First-principles data

Compound & Space group & System & experiment & Method & Computed electronic band gap [eV] \\
\hline
HfZrNbPd & P4mm, No. 99 & - & - & r²SCAN & 0.00 \\
Zr₆RuBi₂ & P-62m, No. 189 & - & - & r²SCAN & 0.00 \\
Rh₃Cu₂Ag₂ & I4/mmm, No. 139 & - & - & r²SCAN+D3(BJ)-ATM & 0.00 \\
Tl3Sr2YO8 & P21/m & - & - & HSE & 2.09 \\
YSeO₃F & P2₁/m, No. 11 & +1.5% strain along the [100] axis, no transverse cell relaxation & - & r²SCAN & 4.51 \\
CsAg₅Te₃ & P4₂/mnm, No. 136 & - & - & GGA-PBEsol & 0.00 \\
Al₂AsP & I-42d, No. 122 & - & - & GW (G₀W₀@r²SCAN) & 2.52 \\
Sr₂NiCu & Amm2, No. 38 & - & - & HSE & 0.00 \\
MgGa & C2/m, No. 12 & - & - & HSE12s & 0.00 \\
La2Mg4RuAg & Amm2 & - & - & r²SCAN & 0.00 \\
NaLaScNbO₆ & C2/m, No. 12 & - & - & HSE & 4.67 \\
orthorhombic Y(CO₃)(OH) & - & - & - & HSE & 7.26 \\
CaAc₂HfO₆ & P2₁/c, No. 14 & - & - & r²SCAN & 5.34 \\
W₂Pt₂Se₅Te₃ & P3m1, No. 156 & - & - & rVV10 & 0.00 \\
Mg₂Sc₂MnS₆ & - & film with its surfaces parallel to the (110) planes, ~10 Å thick, indexed on the ordered crystal's axes, outermost S replaced by O & - & HISS & 3.05 \\
CeMoO₄Cl & P2₁/c, No. 14 & - & - & HSE & 2.70 \\
Co4N & Pm-3m & - & - & SCAN & 0.00 \\
C₁₄H₁₄N₄O₆ & P-1, No. 2 & +2.4% strain along the [010] axis, no transverse cell relaxation & - & rVV10 & 1.65 \\
alpha-rhombohedral B & - & - & B (phase not stated): band gap 1.5 eV (approximate) & DD-RSH-CAM & 2.14 \\
TlGeF5 & C2/c & - & - & HSE & 5.63 \\
Cs₂NaAsBr₂Cl₄ & I4/mmm, No. 139 & - & - & HSE & 3.60 \\
Ti₅MnRh₄ & P4/mmm, No. 123 & - & - & r²SCAN & 0.00 \\
Sc₄RuCuAgGa & R3m, No. 160 & SL with (m, n) = (1, 1) & - & r²SCAN-L & 0.00 \\
RbLiS & F-43m & - & - & DD-RSH-CAM & 4.33 \\